Computed values

| crystal | symmetry | functional | result |
|---|---|---|---|
| VMnFe | P3m1 | r²SCAN | worst-axis ρ0λ 24.3 ×10⁻¹⁶ Ω m²; transport spin polarization 8 % |
| orthorhombic NiAuIn₂ | Imm2 | r²SCAN | worst-axis ρ0λ 12.1 ×10⁻¹⁶ Ω m² |
| monoclinic Na₂Rh₃O₆ | C2/m | r²SCAN | worst-axis ρ0λ 466 ×10⁻¹⁶ Ω m²; transport spin polarization -98 % |
| Ba2ZnGa3Al4 | P-4m2 | r²SCAN | worst-axis ρ0λ 78.6 ×10⁻¹⁶ Ω m² |
| hexagonal BaPt₂Zn₃ | P6/mmm | r²SCAN | worst-axis ρ0λ 21.3 ×10⁻¹⁶ Ω m² |
| trigonal cupric telluride | P3̄m1 | r²SCAN+rVV10 | worst-axis ρ0λ 40.8 ×10⁻¹⁶ Ω m² |
| tetragonal Ba₄HfNb₉O₁₈ | P4/mmm | r²SCAN | worst-axis ρ0λ 726 ×10⁻¹⁶ Ω m² |
| monoclinic Zn₂AuTe₃ | Cc | r²SCAN+rVV10 | worst-axis ρ0λ 40.7 ×10⁻¹⁶ Ω m² |